First-principles data

[DFT (PBEsol)] VRuAgAu [Pmmm]: unit-cell volume (4 atoms) = 59.64 Å³
[r2SCAN+rVV10] SrHgO2 [R-3m]: conventional cell volume (hexagonal axes, 12 atoms) = 238.2 Å³